First-principles data

1. tetragonal Ta5NbRu2 (space group I4/mmm): LDA near-Fermi-level density of states (DOS, window half-width ≈ 0.4 eV) 0.609 states/eV per atom
2. ZrSi/BP (110) contact: r²SCAN interfacial energy per unit area (γ_int) 1.38 J m⁻²
3. tetragonal Nb2Te (space group P4/nmm), ultrathin sheet, 1 layer thick: rev-vdW-DF2 (remark: doubtful: it includes the strain energy of another functional's geometry) formation enthalpy -0.16 eV per atom
4. monoclinic Y3Cu4Ag2 (space group C2/m): r²SCAN interband contribution to ε_2 at 0.5 eV 94, interband contribution to ε_2 at 0.75 eV 61, interband contribution to ε_2 at 1 eV 41, interband contribution to ε_2 at 1.25 eV 29, interband contribution to ε_2 at 1.5 eV 18, interband contribution to ε_2 at 2 eV 8.3
5. tetragonal CsPb(BF4)Br2 (space group P-4m2): r²SCAN shifted to the HSE06 gap + spin-orbit coupling static refractive index n(0) 1.84, high-frequency relative permittivity 3.39, index of refraction at 589 nm 1.95, birefringence Δn at long wavelengths 0.275, Δn(589 nm) 0.391, Abbe number 7.1
6. marokite (CaMn2O4): r²SCAN formation enthalpy -2.50 eV per atom
7. La6As2PTe3 (space group C2/m): r²SCAN+rVV10 elastic modulus c46 -10.8 GPa
8. rhombohedral Co8H (space group R-3m), double counting: fixed, bands: pbesol, kelvin: 600: PBEsol+DMFT at 600 K with a fixed double counting, paramagnetic PM-state E_gap (DMFT) 0.0 eV, DMFT quasiparticle mass enhancement m*/m_b 2.11, DMFT electronic specific heat coefficient per formula unit 111.4 mJ/(mol K²), max. long-lived local moment m_z (DMFT, PM phase) 0.76 μB, largest instantaneous local magnetic moment along one axis from DMFT 1.62 μB